Computed values

When Zr2RuZn (P4/mmm, #123) is calculated with AM05, the volume of the unit cell (4 atoms) is 69.31 Å³.
We ran r2SCAN+rVV10 on Tl3CeNp2S6 (C2/m, #12) and found that its unit cell volume is 658.3 Å³ and its number of atoms in the cell is 24.